First-principles data

| formula | symmetry | functional | volume [Å³/atom] |
|---|---|---|---|
| HfNb2C2 | R-3m | r²SCAN | 13.4 |